Co$_{4}$FeMnTi$_{2}$ (R3m, no. 160) was studied in DFT (r2SCAN), where its volume of the conventional unit cell (hexagonal axes, Z = 3) equals 299.0 Å³. Within r2SCAN+rVV10, Ba$_{3}$Br$_{2}$Se$_{2}$ (C2/m, no. 12) is found to have a volume of the unit cell (14 atoms) of 590.7 Å³. CoCuNiW (Pmmm, no. 47) was studied in DFT-LDA, where its unit cell volume equals 46.02 Å³ and its number of atoms in the cell equals 4. Ca$_{2}$Ga$_{3}$Zn (Cm, no. 8) was studied in DFT (r2SCAN), where its cell volume equals 249.2 Å³ and its number of atoms in the cell equals 12.